First-principles data

GFN1-xTB (tight binding) run on Bi3SbTe6 (R3m, No. 160) finished: volume of the conventional unit cell (hexagonal axes, Z = 3) = 905.5 Å³, volume per atom = 30.18 Å³
GGA-PBE run on Li3MgIr2Sb2 (I-42d, No. 122) finished: unit cell volume = 512.6 Å³, number of atoms in the cell = 32
r²SCAN run on Y4Ni2Ge3Si3 (P6/mmm) finished: volume of the conventional unit cell (24 atoms) = 456.5 Å³, volume per atom = 19.02 Å³
GGA-PBEsol run on CsRhS2 (R-3m, No. 166) finished: volume of the unit cell (hexagonal axes, 12 atoms) = 258.3 Å³